Crystal  Space group  Method  ρ_ph(300 K) along the best-conducting direction (r2SCAN) [micro-ohm cm]  Maximum-to-minimum directional resistivity ratio from the r²SCAN functional  Resistivity due to phonon scattering at 77 K, calculated with Ziman's formula [micro-ohm cm]  Phonon-limited temperature coefficient of resistivity α (r2SCAN, 300 K) [% per K]  Drude relaxation time at 300 K (r2SCAN) [fs]  Unscreened plasma frequency ω_p from the r²SCAN functional [eV]
YbPdH3  Pm-3m  r²SCAN  8.50  1  0.54  0.65  29.5  4.42